Compound  Symmetry  Case  Functional  Remark  Result
R-3m NaInSe2(10-14) on P63/mmc TlInS2(10-12)  -  -  r2SCAN+rVV10  -  work of separation 0.42 J/m²; shortest distance across 2.80 Å; interface dipole -0.34 eV
La4CuGa  No. 11  -  r²SCAN  -  energy of formation -0.26 eV per atom
LaYAu2Bi4  No. 99  -  r2SCAN+rVV10  metallic, and in good metals electrons carry most of the heat  bulk over shear modulus 2.95; longitudinal sound speed 2.97 km/s; transverse sound speed 1.44 km/s; mean sound speed 1.61 km/s; Debye temperature 161 K; minimum lattice thermal conductivity 0.36 W/(m K)
ilmenite-type calcium metastannate  -  vacancy on the O sublattice (V_O), in the growth that favours it most  r2SCAN with HSE06 band edges  further charges may be stable  formation energy with Fermi level at valence band top (charge +2) -3.62 eV; formation energy with Fermi level at valence band top (charge +1) -1.00 eV; formation energy with Fermi level at valence band top (charge 0) 1.88 eV
NaGaSe2  No. 122  -  LDA  -  calculated band gap 1.73 eV
ZnSnSb2  I-42d  +3.6% biaxial strain in the (001) plane  r²SCAN  -  volume 32.7 Å³ per atom
AgAu2Te4  I41/a  -  r2SCAN+rVV10  -  volume 26.9 Å³ per atom
InGa3O6  No. 146  -  r²SCAN  -  volume 10.4 Å³ per atom